CaVF5 [C2/c] / r2SCAN+U / rms displacement of Ca along the a axis at 298 K 0.082 angstrom / RMS atomic displacement (Ca, b axis, 298 K) 0.088 angstrom / u_rms of Ca along c at 298 K 0.093 angstrom / rms displacement of V along the a axis at 298 K 0.076 angstrom / RMS atomic displacement (V, b axis, 298 K) 0.079 angstrom / u_rms of V along c at 298 K 0.075 angstrom
Cs6AlSb3 [P21/m] / r2SCAN+rVV10 / rms displacement of Sb along the a axis at 298 K 0.143 angstrom / RMS atomic displacement (Sb, b axis, 298 K) 0.160 angstrom / u_rms of Sb along c at 298 K 0.138 angstrom
AgYBaO₃ [P2₁/m] / r2SCAN meta-GGA / rms displacement of Y along the a axis at 298 K 0.091 angstrom / RMS atomic displacement (Y, b axis, 298 K) 0.079 angstrom / u_rms of Y along c at 298 K 0.081 angstrom / rms displacement of O along the a axis at 298 K 0.111 angstrom / RMS atomic displacement (O, b axis, 298 K) 0.097 angstrom / u_rms of O along c at 298 K 0.096 angstrom
chromium aluminium carbide (Cr₂AlC) [R3m] / r2SCAN meta-GGA / u_rms of Cr along c at 298 K 0.055 angstrom / 298 K rms displacement ⟨u_⊥c²⟩^(1/2) of chromium atoms 0.055 angstrom / u_rms of Al along c at 298 K 0.063 angstrom / 298 K rms displacement ⟨u_⊥c²⟩^(1/2) of aluminum atoms 0.074 angstrom / u_rms of C along c at 298 K 0.068 angstrom / 298 K rms displacement ⟨u_⊥c²⟩^(1/2) of carbon atoms 0.059 angstrom